Simulation summary

## Ca2VH6 [Fm-3m]
r²SCAN results
volume per atom: 11 Å3/atom